Calculated properties

At the r2SCAN+U level, a statistically disordered mixed crystal of SrGe₀.₂₅V₀.₇₅O₃ (space group #221) shows a formation energy of -2.9 eV per atom. At the HISS+SOC level, Nb2VZn (space group P4/mmm) shows a computed bandgap of 0.0 eV. At the r2SCAN+U level, Ca1 Cu1 O2 (space group #123) shows a lowest optical phonon frequency at Γ of 120 1/cm. According to DFT (r2SCAN), Ba3 Zn5 (space group #194) has an average net Bader charge per Ba atom of 1.06 e and an average net Bader charge per Zn atom of -0.63 e. At the DFT (r2SCAN) level, Pd2 Sr1 Y1 (space group #123) shows an unscreened Drude plasma energy of 5.00 eV, a lowest bare plasma energy over all polarisations of 4.83 eV, an energy of the lowest-lying plasmon of 10.48 eV, a LSPR quality factor −ε′/ε″ (λ = 633 nm) of 0.48, a solar energy absorption of an opaque layer of 42 % and a VLT (10 nm film) of 40 %. At the HSE06+D3(BJ) level, C₄H₈N₁₀O₈ (space group #2) (remark: doubtful: the cell isn't fully relaxed) shows a computed minimum direct band gap of 3.927 eV. According to vdW-DF-cx, the Sb7 Te1 (0001) surface (space group #160) has a surface energy σ of 0.3 J m-2. According to DFT (r2SCAN), MgMnPt2 (space group Pmmm) (+2.25% uniaxial strain along [110]) has a largest Mg–ligand distance in the first coordination shell of 3.003 angstrom and a strain averaged over the two transverse directions of -0.760 %.